Computed values

r2SCAN+rVV10 gives the BaIn$_{2}$Se$_{4}$ (0 1 0) surface (Fddd, No. 70) (outermost layer Se, subsurface 2 Ba and, on the other side, outermost layer Se, subsurface In) an average surface energy of 0.60 J m-2, an energy of filled surface states above the top of the valence band of 0.52 eV and a mean tensile surface stress τ (in-plane average) of 0.2 N/m.
r²SCAN predicts that Ba3Pt2ZrO9 (P63/mmc) (at 300 K) has an intragranular κ$_{lat}$ along the a axis (grain size 100 nm) of 2.7 W m-1 K-1, an intragrain lattice thermal conductivity along b for a grain size of 100 nm of 2.7 W m-1 K-1 and an intragranular κ$_{lat}$ along the c axis (grain size 100 nm) of 2.9 W m-1 K-1.